Cs6CdCl8 (space group Fm-3m) by r2SCAN+rVV10 => Cd–Cl nearest-neighbor distance 2.68 Å, Cs–Cl nearest-neighbor distance 3.39 Å
K2Mg5In3 (space group I4/mmm) by r²SCAN => Mg–In nearest-neighbor distance 2.98 Å, closest Mg–Mg contact distance 3.11 Å, K–In nearest-neighbor distance 3.61 Å
NiPdCl6 (space group P-31c) by r2SCAN+U+rVV10 => Pd–Cl nearest-neighbor distance 2.33 Å, Ni–Cl nearest-neighbor distance 2.39 Å
Sr2IrZn3 (space group Fmmm) by r²SCAN => Ir–Zn nearest-neighbor distance 2.47 Å, Sr–Ir nearest-neighbor distance 3.21 Å, Sr–Zn nearest-neighbor distance 3.28 Å
Ca3Ga8Al3 (space group Immm) by r²SCAN => closest Ga–Ga contact distance 2.54 Å, Ga–Al nearest-neighbor distance 2.63 Å, Ca–Ga nearest-neighbor distance 3.09 Å
La2ON (space group R-3m) by r²SCAN => La–N nearest-neighbor distance 2.59 Å, La–O nearest-neighbor distance 2.63 Å
La2MgTe4 (space group I-42d) by r2SCAN+rVV10 => Mg–Te nearest-neighbor distance 2.95 Å, La–Te nearest-neighbor distance 3.15 Å
C6H14O2S2 (space group P-1) by r2SCAN+rVV10 => C–H nearest-neighbor distance 1.09 Å, O–S nearest-neighbor distance 1.51 Å
NiAu8Zn2 (space group C2/m) by r²SCAN => Au–Zn nearest-neighbor distance 2.71 Å, Ni–Au nearest-neighbor distance 2.71 Å
Mn(C3H6O)2(SCN)2 (space group P-1) by r2SCAN+rVV10 => H–C nearest-neighbor distance 1.09 Å, N–C nearest-neighbor distance 1.17 Å, C–O nearest-neighbor distance 1.23 Å, C–S nearest-neighbor distance 1.62 Å, N–Mn nearest-neighbor distance 2.08 Å
Na2Bi4O7 (space group C2/c) by r²SCAN => Bi–O nearest-neighbor distance 2.06 Å, Na–O nearest-neighbor distance 2.30 Å
BaTcH9 (space group P63/mmc) by r²SCAN => Tc–H nearest-neighbor distance 1.64 Å, Ba–H nearest-neighbor distance 2.77 Å
Au8Zn2Sb (space group C2/m) by r²SCAN => Au–Zn nearest-neighbor distance 2.65 Å, Au–Sb nearest-neighbor distance 2.89 Å
NiRhF6 (space group Fm-3m) by r2SCAN+U => Rh–F nearest-neighbor distance 1.91 Å, Ni–F nearest-neighbor distance 1.98 Å
Ta14NbRu (space group Cmmm) by r²SCAN => Ta–Ru nearest-neighbor distance 2.77 Å, Ta–Nb nearest-neighbor distance 2.79 Å, closest Ta–Ta contact distance 2.82 Å
Ti5AuAl2 (space group I4/mmm) by r²SCAN => closest Al–Al contact distance 2.83 Å, Ti–Au nearest-neighbor distance 2.83 Å, closest Ti–Ti contact distance 2.83 Å
SrPd4B (space group P6/mmm) by r²SCAN => Pd–B nearest-neighbor distance 2.17 Å, closest Pd–Pd contact distance 2.77 Å, Sr–Pd nearest-neighbor distance 3.13 Å
Na2RaSnS4 (space group I-42m) by r2SCAN+rVV10 => Sn–S nearest-neighbor distance 2.40 Å, Na–S nearest-neighbor distance 2.72 Å, Ra–S nearest-neighbor distance 3.40 Å
ordered Rb0.25K0.25Na0.5Li3SiO4 (space group I4/m) by r²SCAN => Si–O nearest-neighbor distance 1.63 Å, Li–O nearest-neighbor distance 1.89 Å, Na–O nearest-neighbor distance 2.47 Å, K–O nearest-neighbor distance 2.79 Å, Rb–O nearest-neighbor distance 3.01 Å
C11H9ClN4OS2 (space group P-1) by r2SCAN+rVV10 => C–Cl nearest-neighbor distance 1.75 Å
YCu2PuO2S2 (space group P4mm) by r²SCAN => Y–O nearest-neighbor distance 2.23 Å, Pu–O nearest-neighbor distance 2.31 Å, Cu–S nearest-neighbor distance 2.39 Å
V5Al2H2 (space group C2/m) by r²SCAN => V–H nearest-neighbor distance 1.73 Å, closest V–V contact distance 2.52 Å, V–Al nearest-neighbor distance 2.72 Å
LiNp2I8 (space group P-1) by r2SCAN+rVV10 => Li–I nearest-neighbor distance 2.82 Å, Np–I nearest-neighbor distance 2.94 Å
NaGaTeSe (space group Cc) by r2SCAN+rVV10 => Ga–Se nearest-neighbor distance 2.40 Å, Ga–Te nearest-neighbor distance 2.61 Å, Na–Se nearest-neighbor distance 2.89 Å
Ni5Pt2Sb (space group Fmmm) by r²SCAN => Ni–Pt nearest-neighbor distance 2.59 Å, closest Ni–Ni contact distance 2.60 Å, Ni–Sb nearest-neighbor distance 2.60 Å
Sr4CuZnW2O12 (space group P4/m) by r2SCAN+U => W–O nearest-neighbor distance 1.91 Å, Cu–O nearest-neighbor distance 2.01 Å, Zn–O nearest-neighbor distance 2.03 Å, Sr–O nearest-neighbor distance 2.59 Å
Y6MoSb2 (space group P-62m) by r2SCAN+rVV10 => Y–Mo nearest-neighbor distance 2.92 Å, Y–Sb nearest-neighbor distance 3.17 Å
NdMg12 (space group I4/mmm) by r²SCAN => closest Mg–Mg contact distance 2.94 Å, Nd–Mg nearest-neighbor distance 3.61 Å
B27-TiB by r²SCAN => closest B–B contact distance 1.81 Å, Ti–B nearest-neighbor distance 2.35 Å
Ca2In8Bi (space group P4/mmm) by r²SCAN => In–Bi nearest-neighbor distance 3.26 Å, Ca–In nearest-neighbor distance 3.30 Å, closest In–In contact distance 3.30 Å
CaMgZn2H8 (space group P-3) by r²SCAN => Zn–H nearest-neighbor distance 1.62 Å, Mg–H nearest-neighbor distance 1.92 Å, Ca–H nearest-neighbor distance 2.49 Å
TiAu4Zn3 (space group P4/mmm) by r²SCAN => Au–Zn nearest-neighbor distance 2.75 Å, Ti–Au nearest-neighbor distance 2.75 Å